DFT results

crystal  symmetry  method  result
Sr2P  P-3m1  r²SCAN+rVV10  exfoliation energy 44.6 meV/Å²; exfoliation energy 253 meV/atom; exfoliation energy from a better stacking 45.5 meV/Å²; layer states at Fermi level 0.91 per eV per atom; layer work function 3.21 eV
NiHf8Te6  Pmmn  r2SCAN meta-GGA  volume 24.9 Å³ per atom